Computed values

Within r2SCAN+D4, ZnCd5Se2Te4 [P3m1] is found to have a cell volume of 378.5 Å³ and a number of atoms in the cell of 12.
Within r2SCAN+rVV10, monoclinic TaSn2YN4 [C2/c] is found to have a volume of the conventional unit cell of 545.3 Å³ and a number of formula units Z of 4.
chalcopyrite zinc silicon diarsenide was studied in r2SCAN, where its unit cell volume (Z = 4) equals 343.2 Å³ and its volume per atom equals 21.45 Å³.
Within r2SCAN, orthorhombic Cu2Ni2MnGd [Cmmm] is found to have a cell volume of 175.3 Å³ and a number of formula units Z of 2.
Within MACE-MPA-0 (machine-learned potential), zinc metagermanate ilmenite is found to have a conventional cell volume (hexagonal axes, Z = 6) of 310.0 Å³.
Within r2SCAN, tetragonal Zn4MgLa5 [P4/mmm] is found to have a volume of the unit cell (10 atoms) of 274.1 Å³.
Within HSE06, InAsO4 [P3121] is found to have a unit cell volume of 290.9 Å³ and a number of atoms in the cell of 18.
rhombohedral Sc2N [R-3m] was studied in r2SCAN, where its volume of the unit cell (hexagonal axes) equals 143.6 Å³ and its number of formula units Z equals 3.
tetragonal SnCdSb2 [P-4m2] was studied in r2SCAN+rVV10, where its unit cell volume equals 137.8 Å³ and its number of formula units Z equals 1.
triclinic Mn2Ti3VP6O24 [P1] was studied in r2SCAN+U, where its unit cell volume equals 447.1 Å³ and its number of atoms in the cell equals 36.
tetragonal SrBeF4 (strontium tetrafluoroberyllate) [I41/a] was studied in r2SCAN, where its unit cell volume equals 294.2 Å³, its number of atoms in the cell equals 24 and its volume per atom equals 12.26 Å³.
Within r2SCAN, cubic SnAuCd [F-43m] is found to have a unit cell volume of 282.1 Å³ and a number of formula units Z of 4.
MgZn2-type Fe2Zr was studied in r2SCAN, where its unit cell volume (Z = 4) equals 180.0 Å³.
orthorhombic LaTiO3 [Pnma] was studied in r2SCAN, where its volume of the unit cell equals 248.8 Å³ and its number of atoms in the cell equals 20.
Hf3Ta2Co2 [C2/m] was studied in MACE-MPA-0 (machine-learned potential), where its unit-cell volume equals 242.9 Å³ and its number of formula units Z equals 2.
ZrNbPd2Si4 [Pm] was studied in WC, where its unit-cell volume (8 atoms) equals 125.4 Å³.